DFT results

Formula & Symmetry & Theory & Result \\
\hline
Lu₂Zr₂O₇ & C2/m, #12 & DFT-r2SCAN & conventional cell volume (Z = 2) 346.7 Å³ \\
Tl₃RuF₆ & Fm3̄m, #225 & SevenNet-l3i5 (machine-learned potential) & unit-cell volume 814.1 Å³; number of formula units Z 4; volume per atom 20.35 Å³ \\
Pd₃Cu₃Au₂ & Cmmm, #65 & DFT-r2SCAN & unit cell volume 230.4 Å³; number of formula units Z 2; volume per atom 14.40 Å³ \\
MgAl₃Te₄I & P3m1, #156 & r2SCAN+rVV10 & cell volume 284.4 Å³; number of formula units Z 1 \\
FeSnF6 & R-3 & PET-OMat-S (machine-learned potential) & unit cell volume (hexagonal axes) 363.4 Å³; number of atoms in the cell 24; volume per atom 15.14 Å³ \\
NaSrTa₂O₆ & Cmmm, #65 & DFT (LDA) & conventional cell volume 245.4 Å³; number of atoms in the cell 20 \\
PbZr₃C₂Ge₂ & Cmm2, #35 & DFT-PBE & unit cell volume (16 atoms) 361.6 Å³ \\
Ba₄N₂HCl & R3̄m, #166 & r2SCAN+rVV10 & unit cell volume (hexagonal axes) 609.1 Å³; number of atoms in the cell 24 \\